First-principles data

compound	symmetry	method	⟨d⟩ from the Pb site to its 8 NNs [angstrom]
barium lead silver oxide (BaPb₂Ag₃O₆)	#12	DFT-r2SCAN	2.810